Simulation summary

formula, symmetry, theory, energy above hull (E_hull) [meV/atom], E_coh per atom [eV atom⁻¹], DOS at EF [per eV per atom], γ_bare [mJ/(mol K²)], D_calc [g/cc], heat of formation with spin-orbit effects included [eV atom⁻¹]
GdPuMn2As2O2, P4mm, r2SCAN, 0.0, 5.17, 0.16, 3.04, 8.12, -2.031